Formula; Space group; System; Functional; Result
BiSc6Se4; Cmcm, orthorhombic; Va_Se⁰, Se-rich; r2SCAN; E_f 4.05 eV
Na4FeO4; P-1, triclinic; -; r2SCAN+U; "Fe–O nearest-neighbor distance 1.79 Å; Na–O nearest-neighbor distance 2.28 Å"
Ba5Tl2I2; Cmce, orthorhombic; -; r2SCAN+rVV10; mean atomic volume 43.4 Å³/atom
RhTi4S8; C2/m; -; r2SCAN; computed band gap 0.00 eV
Ba3GaAlGe2; Imm2, orthorhombic; -; r2SCAN; worst-axis ρ0λ 393 ×10⁻¹⁶ Ω m²
Al2V3Mo2; R-3m, rhombohedral; -; MACE-MPA-0 (machine-learned potential); lowest zone-center optical phonon frequency (negative if imaginary) 104.6 cm-1
HgGaF6; P-1, triclinic; -; r2SCAN; Js 0.11 T
Mn3O4F2; P1, triclinic; -; r2SCAN+U; magnetic moment 0.78 μ_B/atom